Simulation summary

VNbO4 (Cmm2), spins up-up-down by LDA+U -> net spin moment 0.1 Bohr magnetons per atom
rock-salt TiN (Fm-3m), +2.4% biaxial strain in the (111) plane by HSE06 -> DOS within ~0.2 eV of E_F 0.334 states/eV per atom, Fermi-surface average of v_F 8.828 10⁵ m/s, E_strain 20.58 meV per atom, avg. in-plane stress (+ = tension) 14.14 GPa